Ti₃CS₃ [P2₁/m] / r2SCAN / formation energy from the elements: -1.44 eV atom⁻¹
Ba₅Gd₈Zn₄O₂₁ [I4/m] / r²SCAN and HSE06 / highest LO frequency of the IR-active modes: 588 1/cm
CaY₅ [Amm2] / r2SCAN / resistivity–mean free path product along the worst axis: 105 ×10⁻¹⁶ Ω m²
Ba₂Sr₂As₂O [I4/mmm] / r²SCAN+rVV10 / ab-plane effective electron mass: 0.20 m_e / me* along c: 1.0 m_e
AgMn₃Sn₂S₈ [R3m] / r2SCAN / calculated fundamental gap including spin–orbit effects: 0.00 eV
L21 Ru₂VGe / optB86b-vdW / spin magnetic moment μS on the vanadium atom: 0.96 Bohr magnetons
Li₁₃Sn₅ [P-3m1], (10-10)-oriented surface, top layer a half-occupied layer of Li₄Sn₂, then Li₄Sn₂ / r2SCAN / vacuum work function: 3.42 eV
C6H5N5 [P-1] / r²SCAN+rVV10 / mean Bader atomic volume of carbon: 8.7 Å^3 / mean Bader atomic volume of hydrogen: 5.5 Å^3 / mean Bader atomic volume of nitrogen: 14.3 Å^3
CsPt₂S₃ [R-3m] / r²SCAN+rVV10 / conduction-band effective mass: 0.54 m_e
Rb₅TaS₄F₂ [Amm2] / r²SCAN+rVV10 shifted to the HSE06 gap / refractive index n (λ → ∞): 1.79 / optical permittivity ε_opt: 3.21 / index of refraction at 589 nm: 1.85 / zero-frequency electronic birefringence Δn(0): 0.015 / 589 nm birefringence: 0.016 / Abbe value: 17
HfGaAl [Cmmm] / r2SCAN / imaginary part of the interband dielectric function at 3 eV: 22 / imaginary part of the interband dielectric function at 5 eV: 12
Ca₃Mg₂Au₃ [P6₃/mcm] / r2SCAN / real part of the dielectric constant at a wavelength of 633 nm: -11 / imaginary dielectric function ε2(633 nm): 13
AgSeO₃ [C2/m] / vdW-DF-cx / barrier height for layer gliding: 6.91 meV Å⁻² / sliding energy barrier (higher value if there are two interlayer gaps): 6.91 meV Å⁻²
SmPS [Pnma], at 300 kelvin / r2SCAN / lattice component of thermal conductivity (κl): 6.0 W/m-K / isotopically pure lattice thermal conductivity: 6.2 W/m-K / lattice thermal conductivity at a crystallite size of 100 nm: 4.0 W/m-K / lattice component of thermal diffusivity: 3.4 mm²/s / constant-volume heat capacity: 1.77 MJ/(m³ K) / heat-capacity-weighted anharmonic linewidth (% of frequency): 0.90
Ba₈CaB₆N₁₂ [Pm-3m] / r²SCAN+SOC / VB spin splitting: 0.00 meV / linear-in-k valence-band spin-splitting parameter: 0.00 eV Å / conduction-electron spin splitting: 0.00 meV / conduction-band spin-splitting coefficient α: 0.00 eV Å
copper metasilicate (CuSiO₃) [Pmma], under uniaxial strain of -1.5% in the [010] direction / r²SCAN+D3(BJ) (remark: not the ground state) / lowest zone-center optical phonon frequency (negative if imaginary): 46.60 1/cm
KEuBr₃ [R-3] / r²SCAN+rVV10 / formation energy from the elements: -2.15 eV atom⁻¹
difluorophenol (C₆H₄F₂O) [P2₁2₁2₁] / r²SCAN+rVV10 / density ρ: 1.72 g/cm³
Pd₈Pt₂Bi [C2/m] / r2SCAN / density of states at the Fermi energy including spin-orbit interaction: 1.04 per eV per atom
HfTaTe₄ [C2/m] / r²SCAN+rVV10 / average interband ε₂ between 800 and 2500 nm: 15
MgLa₁₂Al₃ [P4/mmm], neutral La vacancy (VLa) (site 4 of 5), 32-atom cell, chemical potentials of the pure elements / r2SCAN / formation energy: 1.31 eV
Ba₂Ga [I4/mmm] / r²SCAN+rVV10 / dNN(Ba–Ga): 3.46 Å
W2Co3Si [P63/mmc] / r2SCAN / electric field gradient Vzz at Si: -2.91 ×10²¹ V/m² / η of the EFG at Si: 0.00
Ba₃P₂Se₈ [P2₁/c], As at the Se position (AsSe), site multiplicity 4, Wyckoff letter e, coordinates 0.12 0.55 0.15 / HSE06 (remark: further charges may be stable) / ε(+2/+1) − Ev: 0.09 eV / Ec − ε(+2/+1): 1.95 eV / ε(+1/-1) − Ev: 0.90 eV / Ec − ε(+1/-1): 1.14 eV
CaMg₅AlGa [C2/c] / HSE03 (remark: doubtful: the cell and its end members may not have kept one structure) / formation energy referenced to the Immm phases of CaMg₅Ga₂ and CaMg₅Al₂: 7.304 meV atom⁻¹
Sr₂Rh₄Bi₃ [Cmce] / r2SCAN / dNN(Rh–Bi): 2.72 Å / dNN(Sr–Rh): 3.00 Å
ordered K₁.₅Li₀.₅NpS₃ [C2/m] / r²SCAN+rVV10 / hole mass along the b-axis: 9.9 m_e / hole mass along an axis tilted 4° from [10−1]: 18 m_e / hole mass along an axis tilted 9° from [101]: 38 m_e
Li2Sr2Nb4O13 [I4/mmm] / r2SCAN / conduction-band effective mass: 0.46 m_e
α-alumina [R-3c], Ge-H pair (Ge(Al)–Hᵢ) / HSE06 / binding energy Eb for Ge(Al)⁺¹ + Hᵢ⁺¹ -> (Ge(Al)-Hᵢ)⁺² (isolated defects minus complex): -0.42 eV / binding energy Eb for Ge(Al)⁺¹ + Hᵢ⁻¹ -> (Ge(Al)-Hᵢ)⁰ (isolated defects minus complex): 1.40 eV / binding energy Eb for Ge(Al)⁰ + Hᵢ⁻¹ -> (Ge(Al)-Hᵢ)⁻¹ (isolated defects minus complex): 1.54 eV / binding energy Eb for Ge(Al)⁻¹ + Hᵢ⁻¹ -> (Ge(Al)-Hᵢ)⁻² (isolated defects minus complex): 0.78 eV
ordered Sr₀.₂₅Ca₀.₇₅Se [Cmmm] / r²SCAN+rVV10 / energy separation between the two highest valence bands: 0.00 eV
Y₃TiGa₁₂ [P4/mmm], neutral Ga vacancy (VGa) (site 3 of 5), 32-atom cell, chemical potentials of the pure elements / SevenNet-l3i5 (machine-learned potential) / formation energy: 0.64 eV
I41/amd BaCu2O2(100) on Pmc21 InGaN2(010) [wurtzite (10-10)] / r²SCAN+rVV10 with HSE06 band edges / valence band discontinuity ΔEv (positive if higher in BaCu₂O₂): 0.35 eV / conduction band discontinuity ΔEc (positive if higher in BaCu₂O₂): 1.34 eV